First-principles data

When KNdPdO<sub>3</sub> [C2/m, monoclinic] (at T = 300 K) is calculated with DFT-r2SCAN, the lattice contribution to the thermal conductivity parallel to a is 5.7 W m-1 K-1, the lattice contribution to the b-axis thermal conductivity is 5.5 W m-1 K-1 and the lattice thermal conductivity along the c axis is 1.7 W m-1 K-1.
We ran DFT-r2SCAN on SrLa2ZrO6 [R3] (at 300 K) and found that its lattice contribution to the thermal conductivity parallel to a is 5.1 W m-1 K-1, its lattice contribution to the b-axis thermal conductivity is 5.1 W m-1 K-1 and its lattice thermal conductivity along the c axis is 3.6 W m-1 K-1.
When CsTmSiS4 [P2_12_12_1] (at a temperature of 300 K) is calculated with r2SCAN+rVV10, the lattice contribution to the thermal conductivity parallel to a is 1.0 W m-1 K-1, the lattice contribution to the b-axis thermal conductivity is 1.5 W m-1 K-1 and the lattice thermal conductivity along the c axis is 0.49 W m-1 K-1.
When La<sub>3</sub>ScO<sub>6</sub> [Cmc2<sub>1</sub>, orthorhombic] (at T = 300 K) is calculated with DFT-r2SCAN, the κ<sub>L</sub> is 2.7 W m-1 K-1, the isotopically pure lattice thermal conductivity is 2.7 W m-1 K-1, the lattice thermal conductivity at a crystallite size of 100 nm is 2.0 W m-1 K-1, the lattice thermal diffusivity (D<sub>lat</sub>) is 1.3 mm²/s, the volumetric heat capacity at constant volume is 2.13 MJ/(m³ K) and the heat-capacity-weighted mean anharmonic linewidth relative to frequency (%) is 2.9.
When Cd4TeS3 [R3m] (at 300 K) is calculated with r2SCAN+rVV10, the lattice contribution to the thermal conductivity parallel to a is 4.2 W m-1 K-1, the lattice contribution to the b-axis thermal conductivity is 4.2 W m-1 K-1 and the lattice thermal conductivity along the c axis is 2.7 W m-1 K-1.
We ran DFT-r2SCAN on Cu<sub>2</sub>O<sub>3</sub> [R-3c, rhombohedral] (at T = 300 K) and found that its κ<sub>L</sub> is 28 W m-1 K-1, its isotopically pure lattice thermal conductivity is 29 W m-1 K-1, its lattice thermal conductivity at a crystallite size of 100 nm is 15 W m-1 K-1, its lattice thermal diffusivity (D<sub>lat</sub>) is 8.4 mm²/s, its volumetric heat capacity at constant volume is 3.39 MJ/(m³ K) and its heat-capacity-weighted mean anharmonic linewidth relative to frequency (%) is 0.91.
We ran DFT-r2SCAN on YIn<sub>3</sub>S<sub>6</sub> [P2<sub>1</sub>/m, monoclinic] (at T = 300 K) and found that its lattice contribution to the thermal conductivity parallel to a is 1.5 W m-1 K-1, its lattice contribution to the b-axis thermal conductivity is 2.1 W m-1 K-1 and its lattice thermal conductivity along the c axis is 1.1 W m-1 K-1.
When ZnInON [Pca2<sub>1</sub>, orthorhombic] (at T = 300 K) is calculated with DFT-r2SCAN, the κ<sub>L</sub> is 25 W m-1 K-1, the isotopically pure lattice thermal conductivity is 26 W m-1 K-1, the lattice thermal conductivity at a crystallite size of 100 nm is 12 W m-1 K-1, the lattice thermal diffusivity (D<sub>lat</sub>) is 10 mm²/s, the volumetric heat capacity at constant volume is 2.41 MJ/(m³ K) and the heat-capacity-weighted mean anharmonic linewidth relative to frequency (%) is 0.80.
When VW<sub>3</sub>Se<sub>8</sub> [P-6m2, hexagonal] (at T = 300 K) is calculated with r2SCAN+rVV10, the κ<sub>L</sub> is 33 W m-1 K-1, the isotopically pure lattice thermal conductivity is 36 W m-1 K-1, the lattice thermal conductivity at a crystallite size of 100 nm is 14 W m-1 K-1, the lattice thermal diffusivity (D<sub>lat</sub>) is 18 mm²/s, the volumetric heat capacity at constant volume is 1.85 MJ/(m³ K) and the heat-capacity-weighted mean anharmonic linewidth relative to frequency (%) is 0.37.
When cotunnite-type BaBrCl (at T = 300 K) is calculated with r2SCAN+rVV10, the κ<sub>L</sub> is 0.73 W m-1 K-1, the isotopically pure lattice thermal conductivity is 0.73 W m-1 K-1, the lattice thermal conductivity at a crystallite size of 100 nm is 0.65 W m-1 K-1, the lattice thermal diffusivity (D<sub>lat</sub>) is 0.58 mm²/s, the volumetric heat capacity at constant volume is 1.25 MJ/(m³ K) and the heat-capacity-weighted mean anharmonic linewidth relative to frequency (%) is 6.4.
When 1T-PtS2 [P-3m1] (at 600 K) is calculated with r2SCAN+rVV10, the lattice contribution to the thermal conductivity parallel to a is 57 W m-1 K-1, the lattice contribution to the b-axis thermal conductivity is 57 W m-1 K-1 and the lattice thermal conductivity along the c axis is 2.1 W m-1 K-1.
When Ni<sub>2</sub>HfSnO<sub>6</sub> [R3, rhombohedral] (at T = 300 K) is calculated with r2SCAN+U, the lattice contribution to the thermal conductivity parallel to a is 13 W m-1 K-1, the lattice contribution to the b-axis thermal conductivity is 13 W m-1 K-1 and the lattice thermal conductivity along the c axis is 15 W m-1 K-1.
We ran DFT-r2SCAN on alpha-La<sub>2</sub>W<sub>2</sub>O<sub>9</sub> (at T = 300 K) and found that its κ<sub>L</sub> is 1.8 W m-1 K-1, its isotopically pure lattice thermal conductivity is 1.8 W m-1 K-1, its lattice thermal conductivity at a crystallite size of 100 nm is 1.6 W m-1 K-1, its lattice thermal diffusivity (D<sub>lat</sub>) is 0.77 mm²/s, its volumetric heat capacity at constant volume is 2.34 MJ/(m³ K) and its heat-capacity-weighted mean anharmonic linewidth relative to frequency (%) is 3.0.
We ran DFT-r2SCAN on ZnSeF [C2, monoclinic] (at T = 300 K) and found that its κ<sub>L</sub> is 2.2 W m-1 K-1, its isotopically pure lattice thermal conductivity is 2.2 W m-1 K-1, its lattice thermal conductivity at a crystallite size of 100 nm is 1.5 W m-1 K-1, its lattice thermal diffusivity (D<sub>lat</sub>) is 1.2 mm²/s, its volumetric heat capacity at constant volume is 1.79 MJ/(m³ K) and its heat-capacity-weighted mean anharmonic linewidth relative to frequency (%) is 4.1.
We ran DFT-r2SCAN on BaGe7P12 [R-3] (at 300 K) and found that its κ<sub>L</sub> is 3.5 W m-1 K-1, its isotopically pure lattice thermal conductivity is 3.6 W m-1 K-1, its lattice thermal conductivity at a crystallite size of 100 nm is 2.2 W m-1 K-1, its lattice thermal diffusivity (D<sub>lat</sub>) is 2.1 mm²/s, its volumetric heat capacity at constant volume is 1.66 MJ/(m³ K) and its heat-capacity-weighted mean anharmonic linewidth relative to frequency (%) is 1.1.
When La2SiO5 [C2/c] (at 300 K) is calculated with DFT-r2SCAN, the lattice contribution to the thermal conductivity parallel to a is 1.9 W m-1 K-1, the lattice contribution to the b-axis thermal conductivity is 1.2 W m-1 K-1 and the lattice thermal conductivity along the c axis is 1.7 W m-1 K-1.
We ran DFT-r2SCAN on MoN<sub>2</sub> [P-6m2, hexagonal] (at T = 300 K) and found that its κ<sub>L</sub> is 160 W m-1 K-1, its isotopically pure lattice thermal conductivity is 210 W m-1 K-1, its lattice thermal conductivity at a crystallite size of 100 nm is 47 W m-1 K-1, its lattice thermal diffusivity (D<sub>lat</sub>) is 59 mm²/s, its volumetric heat capacity at constant volume is 2.62 MJ/(m³ K) and its heat-capacity-weighted mean anharmonic linewidth relative to frequency (%) is 0.20.
When Mg<sub>2</sub>SnGeP<sub>4</sub> [I-4, tetragonal] (at T = 300 K) is calculated with DFT-r2SCAN, the lattice contribution to the thermal conductivity parallel to a is 18 W m-1 K-1, the lattice contribution to the b-axis thermal conductivity is 18 W m-1 K-1 and the lattice thermal conductivity along the c axis is 19 W m-1 K-1.
When Na<sub>3</sub>Sr<sub>3</sub>GaP<sub>4</sub> [P6<sub>3</sub>mc, hexagonal] (at T = 300 K) is calculated with r2SCAN+rVV10, the κ<sub>L</sub> is 1.5 W m-1 K-1, the isotopically pure lattice thermal conductivity is 1.5 W m-1 K-1, the lattice thermal conductivity at a crystallite size of 100 nm is 1.1 W m-1 K-1, the lattice thermal diffusivity (D<sub>lat</sub>) is 0.98 mm²/s, the volumetric heat capacity at constant volume is 1.54 MJ/(m³ K) and the heat-capacity-weighted mean anharmonic linewidth relative to frequency (%) is 3.2.
We ran DFT-r2SCAN on wurtzite GaAs [P6<sub>3</sub>mc, hexagonal] (at T = 300 K) and found that its lattice contribution to the thermal conductivity parallel to a is 39 W m-1 K-1, its lattice contribution to the b-axis thermal conductivity is 39 W m-1 K-1 and its lattice thermal conductivity along the c axis is 37 W m-1 K-1. Measurements on GaAs (F-43m) find a thermal conductivity of 0.46 W/(cm K) (300 K).
When SnGe<sub>3</sub>O<sub>8</sub> [Immm, orthorhombic] (at T = 600 K) is calculated with DFT-r2SCAN, the κ<sub>L</sub> is 10 W m-1 K-1, the isotopically pure lattice thermal conductivity is 10 W m-1 K-1, the lattice thermal conductivity at a crystallite size of 100 nm is 7.7 W m-1 K-1, the lattice thermal diffusivity (D<sub>lat</sub>) is 2.8 mm²/s, the volumetric heat capacity at constant volume is 3.73 MJ/(m³ K) and the heat-capacity-weighted mean anharmonic linewidth relative to frequency (%) is 2.6.
When PrY<sub>3</sub>S<sub>6</sub> [P2<sub>1</sub>/m, monoclinic] (at T = 600 K) is calculated with DFT-r2SCAN, the lattice contribution to the thermal conductivity parallel to a is 1.4 W m-1 K-1, the lattice contribution to the b-axis thermal conductivity is 2.4 W m-1 K-1 and the lattice thermal conductivity along the c axis is 1.7 W m-1 K-1.
When Ca3As4 [Fdd2] (at 300 K) is calculated with r2SCAN+rVV10, the κ<sub>L</sub> is 2.1 W m-1 K-1, the isotopically pure lattice thermal conductivity is 2.1 W m-1 K-1, the lattice thermal conductivity at a crystallite size of 100 nm is 1.4 W m-1 K-1, the lattice thermal diffusivity (D<sub>lat</sub>) is 1.3 mm²/s, the volumetric heat capacity at constant volume is 1.61 MJ/(m³ K) and the heat-capacity-weighted mean anharmonic linewidth relative to frequency (%) is 1.9.
We ran r2SCAN+U on γ-CoV<sub>2</sub>O<sub>6</sub> [P-1, triclinic] (at T = 300 K) and found that its lattice contribution to the thermal conductivity parallel to a is 4.8 W m-1 K-1, its lattice contribution to the b-axis thermal conductivity is 4.7 W m-1 K-1 and its lattice thermal conductivity along the c axis is 4.8 W m-1 K-1.